Computed values

* Co₆Cu [C2/m]: DFT (r2SCAN) (remark: another spin order may be lower) net magnetic moment 10.94 μB/formula unit
* NaScSi2O6 [C2/c]: hybrid DFT (HSE06) magnetic moment per formula unit 0.00 μB
* CoNiB [Ima2]: DFT (PBE) (remark: other calculations of this phase find no net moment) total magnetic moment 0.57 μB/formula unit
* L12 Fe3Pt [Pm-3m]: DFT (r2SCAN) total magnetic moment 9.4 μB per formula unit
* SrLaNI₂ [Ima2]: r2SCAN+rVV10 net magnetic moment per f.u. 0.00 μ_B
* CoFeV₆N₈ [P3m1]: DFT (r2SCAN) (remark: the magnetic order is undecided) magnetic moment per formula unit 3.09 μB
* BaCrS₂ [P4/nmm]: DFT (PBEsol) (remark: other calculations of this phase find no net moment) magnetic moment per formula unit 3.94 μB
* Pr₂Ni₁₂As₇ [P6̄]: DFT (r2SCAN) (remark: 4f moments left out) magnetic moment 0.00 μB per formula unit
* Cu₃WO₅ [Pmmm]: r2SCAN+U magnetic moment 0.00 μB per formula unit
* pyrite-type RhSe₂: DFT (r2SCAN) net magnetic moment 0.00 μB/formula unit
* BiAlTeO₆ [P3̄1c]: HSEsol magnetic moment per formula unit 0.00 μB
* CoNi₃Pt₈ [Pm3̄m]: LAK (remark: another spin order may be lower) net magnetic moment 10.14 μB/formula unit
* alpha-BeSO₄: DFT (r2SCAN) net magnetic moment per f.u. 0.00 μ_B
* Tb₂MnN₃ [Immm]: DFT (r2SCAN) (remark: 4f moments left out) magnetic moment per formula unit 0.00 μB
* La₅Cu₃Ga₂Si₃BrF [R3m]: r2SCAN+rVV10 net magnetic moment 0.00 μB per formula unit
* NdPtAsO [Pmmn]: r2SCAN+rVV10 (remark: 4f moments left out) magnetic moment per formula unit 0.00 μB
* ThScIn2Sn4 [P4/mmm]: r2SCAN+rVV10 magnetic moment per formula unit 0.00 μB
* Mg₂AgB₂ [R3̄m]: r2SCAN+rVV10 total spin moment 0.00 μB per formula unit
* brannerite-type CuV₂O₆ [C2/m]: DFT (r2SCAN) (remark: other calculations of this phase find no net moment) magnetic moment 1.00 μB per formula unit
* Ta₆FeRu [I4/mmm]: DFT (r2SCAN) magnetic moment per formula unit 0.00 μB
* Sn₃WO₆ [C2/m]: hybrid DFT (HSE06) total spin moment 0.00 μB/formula unit
* Ca₂Th₅Si₁₂ [P6/mmm]: r2SCAN+rVV10 net magnetic moment 0.00 μB per formula unit
* Li₄CoFeS₄ [I4̄]: DFT (r2SCAN) magnetic moment per formula unit 1.0 μB
* CaEuAl₈ [Cmmm]: AM05 (remark: another spin order may be lower) total spin moment 6.92 μB/formula unit
* MgThN₂ [R3̄m]: DFT (r2SCAN) total magnetic moment per formula unit 0.00 μB
* Li₃CeNp₂S₆ [C2/m]: DFT (r2SCAN) total spin moment 9.0 μB per formula unit
* BeMnS2 [I-42d]: DSH magnetic moment per formula unit 0.00 μB
* Co₄Pd₃ [R3̄m]: DFT (r2SCAN) net moment per formula unit 8.49 μB
* YbIBr [I4/m]: r2SCAN+rVV10 net moment per formula unit 0.00 μB
* Ag₂HgGeSe₄ [I4̄]: hybrid DFT (HSE06) total magnetic moment per formula unit 0.00 μB
* CsYS2 [R-3m]: r2SCAN+rVV10 magnetic moment 0.00 μB/formula unit
* YRu [Pm3̄m]: DFT (r2SCAN) total magnetic moment 0.00 μB per formula unit